| Compound | Symmetry | Theory | Result |
|---|---|---|---|
| LiAl3Cu12 | Im-3m | DFT-r2SCAN | volume of the conventional unit cell 383.5 Å³; number of atoms in the cell 32; volume per atom 11.98 Å³ |
| V2Al5Fe | Cmmm | DFT-PBEsol | volume of the conventional unit cell (Z = 2) 226.5 Å³ |
| AgAu5O4 | C2/m | DFT-r2SCAN | volume of the conventional unit cell (20 atoms) 331.3 Å³; volume per atom 16.57 Å³ |
| RhCo | P-6m2 | DFT-PBEsol | volume of the conventional unit cell 24.56 Å³; number of formula units Z 1; volume per atom 12.28 Å³ |
| cristobalite-type AlPO4 | I-4 | DFT-PBE | volume of the conventional unit cell 192.4 Å³; number of atoms in the cell 12 |
| ZnHgSSe | R3m | MACE-MPA-0+D3(BJ) (machine-learned potential) | volume of the conventional unit cell (hexagonal axes) 292.2 Å³; number of formula units Z 3; volume per atom 24.35 Å³ |
| TlSiO3 | P-31m | PBEsol+D3(BJ) | volume of the conventional unit cell 143.7 Å³; number of atoms in the cell 10; volume per atom 14.37 Å³ |
| In2GaAlSb4 | R3m | DFT-PBE | volume of the conventional unit cell (hexagonal axes) 798.3 Å³; number of formula units Z 3 |